Within r2SCAN meta-GGA, Mg2Sr (Imma) is found to have an interband ε2 (0.5 eV) of 95, an interband ε2 (0.75 eV) of 50, an interband ε2 (1 eV) of 32, an interband ε2 (1.25 eV) of 25, an interband ε2 (1.5 eV) of 16 and an interband ε2 (2 eV) of 6.9.
Bi3Sc4Ca2O2 (I4/mmm) was studied in r2SCAN meta-GGA, where its interband ε2 (0.5 eV) equals 25, its interband ε2 (0.75 eV) equals 13, its interband ε2 (1 eV) equals 16, its interband ε2 (1.25 eV) equals 7.4, its interband ε2 (1.5 eV) equals 5.5 and its interband ε2 (2 eV) equals 4.6.
Within r2SCAN meta-GGA, CaSc2Zr3N6 (C2/m) is found to have an interband ε2 (3 eV) of 3.5 and an interband ε2 (5 eV) of 5.0.
Within r2SCAN meta-GGA, Cu4MgCa2Ge3 (P-4m2) is found to have an interband ε2 (3 eV) of 9.8 and an interband ε2 (5 eV) of 6.2.